Calculated properties

Within r²SCAN, orthorhombic Li3ClF2 in Immm is found to have an E_above_hull of 29 meV/atom, a cohesive energy (E_coh) of 4.07 eV per atom and a ρ_calc of 2.34 g/cm³.
triclinic C11H9F3RuS in P-1 was studied in r2SCAN+rVV10, where its E_above_hull equals 289 meV/atom, its cohesive energy (E_coh) equals 4.97 eV per atom and its ρ_calc equals 2.08 g/cm³.
Within r2SCAN+rVV10, trigonal ordered CdTe0.5S0.5 in P3m1 is found to have an E_above_hull of 52 meV/atom, a cohesive energy (E_coh) of 2.66 eV per atom, a ρ_calc of 5.39 g/cm³ and a SOC-corrected formation energy of -0.594 eV per atom.
Within r²SCAN, trigonal TiUCdO6 in P-31c is found to have an E_above_hull of 43 meV/atom, a cohesive energy (E_coh) of 5.98 eV per atom, a ρ_calc of 6.95 g/cm³ and a SOC-corrected formation energy of -2.866 eV per atom.
MgSO4 in F-43m was studied in r²SCAN, where its E_above_hull equals 79 meV/atom, its cohesive energy (E_coh) equals 4.72 eV per atom and its ρ_calc equals 1.68 g/cm³. When MgSO4 (phase not stated) is measured, the cohesive energy is 2708.1 kJ/mol, or 4.6779 eV per atom (298 K) and the density is 2.96 g/cm³.
Within r2SCAN+U, fresnoite-type Na2VO8P2 is found to have an E_above_hull of 48 meV/atom and a ρ_calc of 2.87 g/cm³.
Within r²SCAN, hexagonal CeK2Si3O9 in P63/m is found to have an E_above_hull of 0.0 meV/atom, a cohesive energy (E_coh) of 6.03 eV per atom and a ρ_calc of 3.25 g/cm³.
Within r2SCAN+U, MgMn6O12 in Cc is found to have an E_above_hull of 25 meV/atom and a ρ_calc of 4.61 g/cm³.
trigonal MgCa2Cs3Cl9 in P-3m1 was studied in r2SCAN+rVV10, where its E_above_hull equals 1 meV/atom, its cohesive energy (E_coh) equals 3.94 eV per atom and its ρ_calc equals 3.15 g/cm³.
NaAuBr4·2H2O in Pnma was studied in r2SCAN+rVV10, where its E_above_hull equals 0.0 meV/atom, its cohesive energy (E_coh) equals 3.07 eV per atom, its ρ_calc equals 4.43 g/cm³ and its SOC-corrected formation energy equals -0.915 eV per atom.
BiRhSe in P213 was studied in r²SCAN, where its E_above_hull equals 0.0 meV/atom, its cohesive energy (E_coh) equals 3.89 eV per atom, its ρ_calc equals 10.19 g/cm³ and its SOC-corrected formation energy equals -0.440 eV per atom. As measured, it has a density of 10.47 g/cm³ (pyrite type, 298 K, ordered, X-ray density).
Within r2SCAN+U+rVV10, C5H11MnNO6 in Cc is found to have an E_above_hull of 120 meV/atom and a ρ_calc of 1.77 g/cm³.